| Formula | Symmetry | Theory | Remark | Result | experiment |
|---|---|---|---|---|---|
| Pt(NH₃)₂Cl₂ (diamminedichloridoplatinum(II)) | P4/mnc | r2SCAN+rVV10 | - | energy above hull 62 meV/atom; cohesive energy 3.51 eV/atom; density 3.93 g/cm³; formation energy with spin-orbit coupling -0.563 eV/atom | Pt(NH3)2Cl2 (P-1): density 3.74 g/cm³ (cis isomer), formation enthalpy -467.4 kJ/mol (298 K, cis isomer) |
| Rb₂LiBP₂ | C2/m | r2SCAN+rVV10 | - | energy above hull 42 meV/atom; cohesive energy 3.33 eV/atom; density 2.64 g/cm³ | - |
| C₇H₃AgN₂O₂S | P2₁/c | r2SCAN+rVV10 | - | energy above hull 300 meV/atom; cohesive energy 5.26 eV/atom; density 2.69 g/cm³ | - |
| C₆H₈O₅ | P2/c | r2SCAN+rVV10 | - | energy above hull 173 meV/atom; cohesive energy 4.78 eV/atom; density 1.75 g/cm³ | - |
| Li₅NpS₆ | C2/m | DFT (r2SCAN) | - | energy above hull 126 meV/atom; cohesive energy 3.80 eV/atom; density 3.61 g/cm³ | - |
| Rb₂TiSe₃ | P-1 | r2SCAN+rVV10 | - | energy above hull 16 meV/atom; cohesive energy 3.90 eV/atom; density 3.69 g/cm³ | - |
| Cs₄CdGe₂O₇ | P-1 | DFT (r2SCAN) | - | energy above hull 43 meV/atom; cohesive energy 4.00 eV/atom; density 4.66 g/cm³ | - |
| KTlCdF₄ | I4mm | DFT (r2SCAN) | - | energy above hull 30 meV/atom; cohesive energy 3.52 eV/atom; density 5.57 g/cm³; formation energy with spin-orbit coupling -2.413 eV/atom | - |
| BiScO₃ (bismuth scandium oxide) | Pnma | DFT (r2SCAN) | - | energy above hull 25 meV/atom; cohesive energy 5.51 eV/atom; density 7.28 g/cm³; formation energy with spin-orbit coupling -2.459 eV/atom | - |
| NpSeF | P-6m2 | DFT (r2SCAN) | - | energy above hull 0.0 meV/atom; cohesive energy 5.56 eV/atom; density 9.12 g/cm³; formation energy with spin-orbit coupling -2.890 eV/atom | - |
| Sr₃HgPtO₆ | R-3c | DFT (r2SCAN) | - | energy above hull 0.0 meV/atom; cohesive energy 4.63 eV/atom; density 7.87 g/cm³; formation energy with spin-orbit coupling -2.036 eV/atom | - |
| CsErZnSe₃ | Cmcm | r2SCAN+rVV10 | 4f levels left out | energy above hull 0.0 meV/atom; density 5.73 g/cm³ | density 5.66 g/cm³ (orthorhombic, 153 K, X-ray density from lattice parameters) |
| Sr₃Ga₃Ge₂NbO₁₄ | P321 | DFT (r2SCAN) | - | energy above hull 0.0 meV/atom; cohesive energy 5.51 eV/atom; density 4.97 g/cm³ | - |
| Ba₄PtTi₃O₁₂ | P3m1 | DFT (r2SCAN) | - | energy above hull 3 meV/atom; cohesive energy 6.09 eV/atom; density 6.72 g/cm³; formation energy with spin-orbit coupling -2.998 eV/atom | - |
| TlAs₂O₆ | P-31m | DFT (r2SCAN) | - | energy above hull 0.0 meV/atom; cohesive energy 4.00 eV/atom; density 6.53 g/cm³; formation energy with spin-orbit coupling -1.218 eV/atom | - |
| MnP₄O₁₂ | C2/c | r2SCAN+U | - | energy above hull 46 meV/atom; density 2.92 g/cm³ | - |